Calculated properties

## zincblende SiGe (space group F-43m)
r²SCAN results
unit cell volume: 170.6 Å³
number of atoms in the cell: 8

## NiCo2O2(BO3) (space group P2/m)
r²SCAN results
unit cell volume (Z = 2): 161.5 Å³

## CsVI3 (space group P63/mmc)
LDA+U results
remark: not the ground state
unit cell volume: 361.6 Å³
number of atoms in the cell: 10
volume per atom: 36.16 Å³

## powellite (CaMoO4)
r²SCAN+U results
unit cell volume (Z = 4): 310.8 Å³
volume per atom: 12.95 Å³

## Hf3FeCo2N (space group F-43m)
r²SCAN results
unit cell volume: 1581 Å³
number of atoms in the cell: 112
volume per atom: 14.12 Å³

## BaSrAuAg (space group F-43m)
PBEsol results
unit cell volume: 466.9 Å³
number of atoms in the cell: 16

## Na2CuF4 (space group P21/c)
PET-OMat-S (machine-learned potential) results
unit cell volume (Z = 2): 179.6 Å³

## Ti4MoWP4 (space group P4/m)
r²SCAN results
unit cell volume: 140.8 Å³
number of atoms in the cell: 10
volume per atom: 14.08 Å³

## VMoSi4 (space group C2/m)
r²SCAN results
unit cell volume: 155.7 Å³
number of formula units Z: 2

## Rb8AuI4Br3 (space group R-3m)
r²SCAN+rVV10 results
unit cell volume (hexagonal axes): 2124 Å³
number of atoms in the cell: 48

## CeAuSb (space group P63/mmc)
r²SCAN+rVV10 results
unit cell volume (Z = 2): 154.9 Å³

## KMg2BiTe (space group Pnma)
HSE06+D3 results
unit cell volume: 586.6 Å³
number of atoms in the cell: 20

## SrBaRu2O6 (space group Fm-3m)
PBE results
unit cell volume (40 atoms): 514.3 Å³

## CaMgAgZn2 (space group Imm2)
r²SCAN results
unit cell volume (10 atoms): 208.0 Å³

## HfTiV4 (space group F-43m)
PET-OMat-S (machine-learned potential) results
unit cell volume (24 atoms): 375.5 Å³
volume per atom: 15.64 Å³

## D022 VPt3 (space group I4/mmm)
revTPSS results
unit cell volume (Z = 2): 115.5 Å³